{"formula": "Cs4PbO3", "sg": "P21", "xc": "r2SCAN, static, by perturbation theory", "maximum static SHG coefficient for parallel polarizations [pm/V]": 3.25, "powder average of the second-order non-linear coefficient d at zero frequency [pm/V]": 1.67}
{"formula": "Sr2MgH6", "sg": "P-3m1", "xc": "the static χ⁽²⁾, static, by perturbation theory", "maximum static SHG coefficient for parallel polarizations [pm/V]": 0.00, "powder average of the second-order non-linear coefficient d at zero frequency [pm/V]": 0.00}